| formula | symmetry | theory | remark | formation energy per atom [eV atom⁻¹] | measured |
|---|---|---|---|---|---|
| Co1 Mo2 Rh1 | P4/mmm | PBEsol | - | -0.08 | - |
| Mg1 Mn1 O6 Tc2 | R3 | r2SCAN+U | - | -2.06 | - |
| Ba2 P2 Sn1 | Immm | RPA@r2SCAN | - | -0.89 | - |
| Cs2MnTiTe4 | Fddd | r2SCAN+rVV10 | - | -1.02 | - |
| S1 Te1 Zr1 | Pm | r2SCAN+rVV10 | - | -1.29 | - |
| Ir1 Nb3 | Pm-3n | PET-OMAD-S (machine-learned potential) | - | -0.41 | - |
| LaCu4AsP2 | P4/nmm | r²SCAN | - | -0.52 | - |
| Au13 Cu2 | P-1 | r²SCAN | - | -0.01 | - |
| C1 Nb1 | Immm | LDA | doubtful: it includes the strain energy of another functional's geometry | -0.62 | C1 Nb1 (Fm-3m): formation enthalpy -140.4 kJ/mol (298 K) |
| Cl2 Na1 O4 Sb3 | Amm2 | r²SCAN | - | -1.49 | - |
| Br1 Cl2 I6 Sc3 | Cm | rVV10 | - | -1.61 | - |
| WInO4 | Cmmm | r²SCAN | - | -2.01 | - |